Simulation summary

Compound & Space group & Functional & Intraband plasma frequency [eV] & RMS Fermi velocity [×10⁵ m/s] & Resistivity–mean free path product (ρλ) [×10⁻¹⁶ Ω m²] & Minimum plasma frequency [eV] & max. plasma freq. [eV] & ρλ product along the best axis [×10⁻¹⁶ Ω m²] \\
\hline
ZnGa4Sn & P6/mmm, no. 191 & r²SCAN & 8.88 & 12.0 & 8.03 & 6.64 & 9.82 & 6.82 \\